Calculations on Rh3Ta (P63/mmc) with r2SCAN+D3(BJ) yield a unit cell volume (Z = 6) of 341.9 Å³.